DFT results

strontium palladium aluminum phosphide (Sr2Pd6AlP) (R-3m, no. 166)
functional: r2SCAN meta-GGA
principal component of the electric field gradient at the strontium site: -1.01 ×10²¹ V/m²
Sr-site field-gradient asymmetry parameter: 0.00
absolute value of the nuclear quadrupole coupling constant of strontium: 7.45 MHz
max. NQR freq. (Sr): 1.24 MHz
principal component of the electric field gradient at the aluminum site: -5.97 ×10²¹ V/m²
Al-site field-gradient asymmetry parameter: 0.00

CsCoFe2Cl8 (P-1)
functional: r²SCAN+U+rVV10
principal component of the electric field gradient at the cesium site: -7.09 ×10²¹ V/m²
Cs-site field-gradient asymmetry parameter: 0.76
absolute value of the nuclear quadrupole coupling constant of cesium: 0.588 MHz
max. NQR freq. (Cs): 0.118 MHz
principal component of the electric field gradient at the cobalt site: 8.35 ×10²¹ V/m²
Co-site field-gradient asymmetry parameter: 0.23